We ran r2SCAN+rVV10 on Ag(111) (Fm-3m)/Ba3Nb2O8(0001) (R-3m), lattice match 2 (remark: this method failed a lab check: work of separation) and found that its ideal work of separation (W_sep) is 0.422 J/m^2.

When a tungsten atom occupying a tantalum lattice site (W_Ta) in tetragonal Ta4CuTe4Se4 (space group No. 119) (1 in every 8 substituted) is calculated with r2SCAN meta-GGA, the DOS within ~0.4 eV of E_F is 0.492 states/eV per atom.

When orthorhombic MnCoB3 (space group No. 63) is calculated with GGA-PBEsol, the maximum spin polarization of the phonon-limited current over all directions is 0.00 %, the magnitude of the mean phonon-limited current spin polarization is 0.00 % and the electrical resistivity due to phonon scattering at 300 K along the least resistive direction is 48.09 micro-ohm cm.

When a vacant silicon site (Va_Si) in triclinic Ag10Si4O13 (space group No. 2) (Wyckoff site 2i, x = 0.22, y = 0.58, z = 0.75) is calculated with HSE06 hybrid DFT, the acceptor level (-/0) above E_v is 0.74 eV and the acceptor level (-/0) below E_c is 0.89 eV.

We ran PBEsol+DMFT at 600 K with a fixed double counting, paramagnetic on tetragonal Sm4Co3Ga16 (space group No. 123) (remark: 4f levels left out; 4f moments left out) and found that its computed paramagnetic-phase band gap from dynamical mean-field theory is 0.0 eV, its DMFT quasiparticle mass enhancement m*/m_b is 1.12, its γ_DMFT per f.u. is 11.1 mJ/(mol K²), its highest DMFT-calculated instantaneous local moment along the quantization axis is 1.39 Bohr magnetons and its largest long-time local moment (z component, paramagnetic DMFT) is 0.08 Bohr magnetons.

We ran r2SCAN+rVV10 on the (10-1) surface of CuGa3(NO2)4(NO3)16 (space group C2) and found that its γ_surf is 0.23 J/m^2.

When cubic Sr11In7 (space group No. 225) is calculated with r2SCAN meta-GGA, the mean atoms-in-molecules (AIM) charge on Sr is 1.19 e and the mean atoms-in-molecules (AIM) charge on In is -1.87 e.

We ran HSE06 hybrid DFT on the (010) face of monoclinic Cu3Sn(PO4)4 (space group No. 6) (top layer 2 O, then CuSnP2O4, from the bulk band edges) and found that its surface electron affinity χ is 7.71 eV.